First-principles data

MgVO3 (R-3) was studied in DFT-PBEsol, where its unit cell volume (hexagonal axes) equals 295.2 Å³ and its number of formula units Z equals 6. RbK2Tl3I6 (C2/m) was studied in DFT-PBEsol, where its cell volume (24 atoms) equals 1033 Å³.